{"compound": "AgIn2 with 4 of 16 In atoms replaced by Al", "method": "r2SCAN", "volume change on forming from the elements [%]": -1.67, "heat of formation [eV/atom]": 0.0126, "energy above competing phases [eV/atom]": 0.051}
{"compound": "stoichiometric NiZn", "method": "r2SCAN", "volume change on forming from the elements [%]": -7.31, "heat of formation [kJ/mol]": -49.0, "energy above competing phases [kJ/mol]": -30}